Computed values

Ba₂OS (R-3m, No. 166) by r2SCAN+rVV10 → unit cell volume (hexagonal axes, 12 atoms) 314.3 Å³
Be₂Zn₃Se₅ (R3m, No. 160) by DFT-HSE06 → unit cell volume (hexagonal axes) 621.0 Å³, number of atoms in the cell 30
Hf4Co3Au (Pm) by DFT-r2SCAN → unit cell volume 133.6 Å³, number of formula units Z 1
K₂MgZnSTe₂ (Cm, No. 8) by DFT (LDA) → unit cell volume 405.3 Å³, number of atoms in the cell 14